Ga2SbSe4 (P4/nnc) | r2SCAN+rVV10 | ratio of bulk to shear moduli (K/G) 1.23 | compressional wave velocity 3.28 km s⁻¹ | speed of sound (transverse waves) 2.05 km s⁻¹ | average sound speed v_avg 2.26 km s⁻¹ | θ_Debye 226 K | minimum phonon thermal conductivity 0.46 W m⁻¹ K⁻¹
CuTaO3 (C2/m) | DFT (r2SCAN) | ratio of bulk to shear moduli (K/G) 1.96 | compressional wave velocity 3.84 km s⁻¹ | speed of sound (transverse waves) 2.12 km s⁻¹ | average sound speed v_avg 2.36 km s⁻¹ | θ_Debye 293 K | minimum phonon thermal conductivity 0.78 W m⁻¹ K⁻¹
Mg5Ag2 (Ibam) | DFT (r2SCAN) (remark: metallic, and in good metals electrons carry most of the heat) | ratio of bulk to shear moduli (K/G) 3.49 | compressional wave velocity 4.31 km s⁻¹ | speed of sound (transverse waves) 1.96 km s⁻¹ | average sound speed v_avg 2.21 km s⁻¹ | θ_Debye 241 K | minimum phonon thermal conductivity 0.62 W m⁻¹ K⁻¹
Y2Ag2Au (I4/mmm) | DFT (r2SCAN) (remark: metallic, and in good metals electrons carry most of the heat) | ratio of bulk to shear moduli (K/G) 2.84 | compressional wave velocity 3.80 km s⁻¹ | speed of sound (transverse waves) 1.86 km s⁻¹ | average sound speed v_avg 2.09 km s⁻¹ | θ_Debye 222 K | minimum phonon thermal conductivity 0.53 W m⁻¹ K⁻¹